{"formula": "YMg3Ag", "sg": "P21/m", "xc": "r²SCAN", "E_hull [meV per atom]": 42, "E_coh per atom [eV/atom]": 2.57, "total DOS at the Fermi energy [per eV per atom]": 0.51, "unrenormalised electronic heat capacity coefficient [mJ/(mol K²)]": 6.05, "mass density [g/cm³]": 3.83}
{"formula": "CuZr4Se4S4", "sg": "F-43m", "xc": "r²SCAN", "E_hull [meV per atom]": 12, "E_coh per atom [eV/atom]": 5.29, "total DOS at the Fermi energy [per eV per atom]": 0.27, "unrenormalised electronic heat capacity coefficient [mJ/(mol K²)]": 8.2, "mass density [g/cm³]": 4.92}
{"formula": "SrCu2Ga", "sg": "Pmmn", "xc": "r²SCAN", "E_hull [meV per atom]": 16, "E_coh per atom [eV/atom]": 3.37, "total DOS at the Fermi energy [per eV per atom]": 0.46, "unrenormalised electronic heat capacity coefficient [mJ/(mol K²)]": 4.28, "mass density [g/cm³]": 5.73}
{"formula": "Rh3GeB", "sg": "P4/mbm", "xc": "r²SCAN", "E_hull [meV per atom]": 55, "E_coh per atom [eV/atom]": 5.68, "total DOS at the Fermi energy [per eV per atom]": 0.18, "unrenormalised electronic heat capacity coefficient [mJ/(mol K²)]": 2.15, "mass density [g/cm³]": 9.99}
{"formula": "BaGa(PO4)2", "sg": "P-3, #147", "xc": "r²SCAN", "E_hull [meV per atom]": 84, "E_coh per atom [eV/atom]": 5.32, "total DOS at the Fermi energy [per eV per atom]": 0.42, "unrenormalised electronic heat capacity coefficient [mJ/(mol K²)]": 12.0, "mass density [g/cm³]": 4.15}
{"formula": "Ba5Au6", "sg": "Cmmm", "xc": "r²SCAN", "E_hull [meV per atom]": 3, "E_coh per atom [eV/atom]": 3.59, "total DOS at the Fermi energy [per eV per atom]": 0.60, "unrenormalised electronic heat capacity coefficient [mJ/(mol K²)]": 15.6, "mass density [g/cm³]": 8.67, "E_form (SOC) [eV/atom]": -0.782}
{"formula": "PtAuSb4", "sg": "P21/c", "xc": "r²SCAN", "E_hull [meV per atom]": 13, "E_coh per atom [eV/atom]": 3.50, "total DOS at the Fermi energy [per eV per atom]": 0.42, "unrenormalised electronic heat capacity coefficient [mJ/(mol K²)]": 5.88, "mass density [g/cm³]": 10.06, "E_form (SOC) [eV/atom]": -0.280}
{"formula": "ZrTiC", "sg": "C2/m, #12", "xc": "r²SCAN", "E_hull [meV per atom]": 49, "E_coh per atom [eV/atom]": 6.70, "total DOS at the Fermi energy [per eV per atom]": 0.64, "unrenormalised electronic heat capacity coefficient [mJ/(mol K²)]": 4.56, "mass density [g/cm³]": 5.49}
{"formula": "NaPbIn2I6", "sg": "R3, #146", "xc": "r²SCAN+rVV10", "E_hull [meV per atom]": 81, "E_coh per atom [eV/atom]": 2.54, "total DOS at the Fermi energy [per eV per atom]": 0.33, "unrenormalised electronic heat capacity coefficient [mJ/(mol K²)]": 7.7, "mass density [g/cm³]": 5.00, "E_form (SOC) [eV/atom]": -0.683}
{"formula": "Ag2Au", "sg": "Immm", "xc": "r²SCAN", "E_hull [meV per atom]": 0.0, "E_coh per atom [eV/atom]": 3.12, "total DOS at the Fermi energy [per eV per atom]": 0.24, "unrenormalised electronic heat capacity coefficient [mJ/(mol K²)]": 1.71, "mass density [g/cm³]": 13.17, "E_form (SOC) [eV/atom]": -0.064}
{"formula": "Lu3Ni6Si2", "sg": "Im-3m, #229", "xc": "r²SCAN", "E_hull [meV per atom]": 0.0, "E_coh per atom [eV/atom]": 5.25, "total DOS at the Fermi energy [per eV per atom]": 0.27, "unrenormalised electronic heat capacity coefficient [mJ/(mol K²)]": 7.0, "mass density [g/cm³]": 9.78}
{"formula": "SrYOsO6", "sg": "P-31c, #163", "xc": "r²SCAN", "E_hull [meV per atom]": 68, "E_coh per atom [eV/atom]": 5.78, "total DOS at the Fermi energy [per eV per atom]": 0.43, "unrenormalised electronic heat capacity coefficient [mJ/(mol K²)]": 9.09, "mass density [g/cm³]": 5.67, "E_form (SOC) [eV/atom]": -2.328}
{"formula": "Zr2Ni9Cu", "sg": "P4/mmm, #123", "xc": "r²SCAN", "E_hull [meV per atom]": 83, "E_coh per atom [eV/atom]": 5.00, "total DOS at the Fermi energy [per eV per atom]": 0.53, "unrenormalised electronic heat capacity coefficient [mJ/(mol K²)]": 14.9, "mass density [g/cm³]": 8.83}
{"formula": "LaAg4In2", "sg": "I4/mmm, #139", "xc": "r²SCAN", "E_hull [meV per atom]": 35, "E_coh per atom [eV/atom]": 3.15, "total DOS at the Fermi energy [per eV per atom]": 0.36, "unrenormalised electronic heat capacity coefficient [mJ/(mol K²)]": 6.02, "mass density [g/cm³]": 8.88}
{"formula": "Sr3Mg2Zn7", "sg": "R-3m, #166", "xc": "r²SCAN", "E_hull [meV per atom]": 43, "E_coh per atom [eV/atom]": 1.77, "total DOS at the Fermi energy [per eV per atom]": 0.44, "unrenormalised electronic heat capacity coefficient [mJ/(mol K²)]": 12.4, "mass density [g/cm³]": 4.90}
{"formula": "Ra4AmO5", "sg": "I4, #79", "xc": "r²SCAN", "E_hull [meV per atom]": 32, "E_coh per atom [eV/atom]": 4.79, "total DOS at the Fermi energy [per eV per atom]": 0.14, "unrenormalised electronic heat capacity coefficient [mJ/(mol K²)]": 3.3, "mass density [g/cm³]": 9.17, "E_form (SOC) [eV/atom]": -2.559}
{"formula": "LaCu4", "sg": "I-4m2, #119", "xc": "r²SCAN", "E_hull [meV per atom]": 8, "E_coh per atom [eV/atom]": 4.04, "total DOS at the Fermi energy [per eV per atom]": 0.45, "unrenormalised electronic heat capacity coefficient [mJ/(mol K²)]": 5.30, "mass density [g/cm³]": 7.88}
{"formula": "RhPdBi2", "sg": "P-3m1, #164", "xc": "r²SCAN", "E_hull [meV per atom]": 12, "E_coh per atom [eV/atom]": 3.76, "total DOS at the Fermi energy [per eV per atom]": 0.57, "unrenormalised electronic heat capacity coefficient [mJ/(mol K²)]": 5.36, "mass density [g/cm³]": 11.92, "E_form (SOC) [eV/atom]": -0.169}
{"formula": "ScTi5", "sg": "C2/c, #15", "xc": "r²SCAN", "E_hull [meV per atom]": 67, "E_coh per atom [eV/atom]": 4.51, "total DOS at the Fermi energy [per eV per atom]": 0.78, "unrenormalised electronic heat capacity coefficient [mJ/(mol K²)]": 11.04, "mass density [g/cm³]": 4.36}
{"formula": "Fe2Se", "sg": "Cmcm, #63", "xc": "r²SCAN+rVV10", "E_hull [meV per atom]": 123, "E_coh per atom [eV/atom]": 4.32, "total DOS at the Fermi energy [per eV per atom]": 0.47, "unrenormalised electronic heat capacity coefficient [mJ/(mol K²)]": 3.33, "mass density [g/cm³]": 6.29}
{"formula": "MgTaRhIr", "sg": "I-4m2", "xc": "r²SCAN", "E_hull [meV per atom]": 3, "E_coh per atom [eV/atom]": 6.22, "total DOS at the Fermi energy [per eV per atom]": 0.26, "unrenormalised electronic heat capacity coefficient [mJ/(mol K²)]": 2.48, "mass density [g/cm³]": 13.58, "E_form (SOC) [eV/atom]": -0.662}
{"formula": "MgAl5", "sg": "Amm2, #38", "xc": "r²SCAN", "E_hull [meV per atom]": 57, "E_coh per atom [eV/atom]": 3.23, "total DOS at the Fermi energy [per eV per atom]": 0.37, "unrenormalised electronic heat capacity coefficient [mJ/(mol K²)]": 5.28, "mass density [g/cm³]": 2.61}
{"formula": "Mg2FeCuGa4", "sg": "Amm2, #38", "xc": "r²SCAN", "E_hull [meV per atom]": 70, "E_coh per atom [eV/atom]": 3.02, "total DOS at the Fermi energy [per eV per atom]": 0.30, "unrenormalised electronic heat capacity coefficient [mJ/(mol K²)]": 5.68, "mass density [g/cm³]": 5.79}
{"formula": "ScAu2Zn2", "sg": "I4/mmm, #139", "xc": "r²SCAN", "E_hull [meV per atom]": 52, "E_coh per atom [eV/atom]": 3.26, "total DOS at the Fermi energy [per eV per atom]": 0.37, "unrenormalised electronic heat capacity coefficient [mJ/(mol K²)]": 4.30, "mass density [g/cm³]": 10.66, "E_form (SOC) [eV/atom]": -0.520}
{"formula": "V2Rh9Pt", "sg": "P4/mmm, #123", "xc": "r²SCAN", "E_hull [meV per atom]": 17, "E_coh per atom [eV/atom]": 5.63, "total DOS at the Fermi energy [per eV per atom]": 0.84, "unrenormalised electronic heat capacity coefficient [mJ/(mol K²)]": 23.9, "mass density [g/cm³]": 12.38, "E_form (SOC) [eV/atom]": -0.294}
{"formula": "UWB4", "sg": "Cmmm, #65", "xc": "r²SCAN", "E_hull [meV per atom]": 0.0, "E_coh per atom [eV/atom]": 6.91, "total DOS at the Fermi energy [per eV per atom]": 0.38, "unrenormalised electronic heat capacity coefficient [mJ/(mol K²)]": 5.34, "mass density [g/cm³]": 12.17, "E_form (SOC) [eV/atom]": -0.559}
{"formula": "Sr2IrCu3Ga4", "sg": "P-4m2, #115", "xc": "r²SCAN", "E_hull [meV per atom]": 53, "E_coh per atom [eV/atom]": 3.76, "total DOS at the Fermi energy [per eV per atom]": 0.47, "unrenormalised electronic heat capacity coefficient [mJ/(mol K²)]": 11.1, "mass density [g/cm³]": 7.42, "E_form (SOC) [eV/atom]": -0.382}
{"formula": "SrMgAg2Au4", "sg": "R-3m, #166", "xc": "r²SCAN", "E_hull [meV per atom]": 97, "E_coh per atom [eV/atom]": 3.25, "total DOS at the Fermi energy [per eV per atom]": 0.34, "unrenormalised electronic heat capacity coefficient [mJ/(mol K²)]": 6.40, "mass density [g/cm³]": 11.14, "E_form (SOC) [eV/atom]": -0.374}
{"formula": "SrNi4SbAs2", "sg": "P4/mmm, #123", "xc": "r²SCAN", "E_hull [meV per atom]": 100, "E_coh per atom [eV/atom]": 4.04, "total DOS at the Fermi energy [per eV per atom]": 0.70, "unrenormalised electronic heat capacity coefficient [mJ/(mol K²)]": 13.12, "mass density [g/cm³]": 6.98, "E_form (SOC) [eV/atom]": -0.452}
{"formula": "Sr3Pd4Al2", "sg": "C2/m, #12", "xc": "r²SCAN", "E_hull [meV per atom]": 8, "E_coh per atom [eV/atom]": 3.95, "total DOS at the Fermi energy [per eV per atom]": 0.45, "unrenormalised electronic heat capacity coefficient [mJ/(mol K²)]": 9.63, "mass density [g/cm³]": 5.82}
{"formula": "PtSi2", "sg": "Pnnm", "xc": "r²SCAN", "E_hull [meV per atom]": 42, "E_coh per atom [eV/atom]": 5.42, "total DOS at the Fermi energy [per eV per atom]": 0.33, "unrenormalised electronic heat capacity coefficient [mJ/(mol K²)]": 2.37, "mass density [g/cm³]": 8.70, "E_form (SOC) [eV/atom]": -0.411}
{"formula": "YNi2Si3", "sg": "I4/mmm", "xc": "r²SCAN", "E_hull [meV per atom]": 42, "E_coh per atom [eV/atom]": 5.28, "total DOS at the Fermi energy [per eV per atom]": 0.47, "unrenormalised electronic heat capacity coefficient [mJ/(mol K²)]": 6.66, "mass density [g/cm³]": 5.36}